DFT results

bixbyite indium oxide, diffusion of interstitial Pt, q = +2 | hybrid DFT (HSE06) (remark: r2SCAN's barrier changed by +0.32 eV from the smaller supercell to the larger, so it may not be converged in the cell's size) | migration barrier for 3D diffusion: 1.31 eV
tetragonal zirconia, V<sub>O</sub>-mediated F<sub>O</sub> diffusion, q = +1 | RPA+ on r2SCAN's orbitals (remark: At the highest saddle the closed shell isn't the lowest electronic state; r2SCAN's gap at that k-point is only 0.30 eV in one structure, and the RPA is unsure at small gaps; this method missed its lab check) | E<sub>m</sub> in the (0 0 1) plane: 1.77 eV
4H-silicon carbide, V<sub>Si</sub>-mediated B<sub>Si</sub> diffusion, q = 0, unpaired electrons: 1 | RPA+ on r2SCAN's orbitals (remark: The program warned of lost_moment; this method missed its lab check) | E<sub>m</sub> in the (0 0 1) plane: 7.18 eV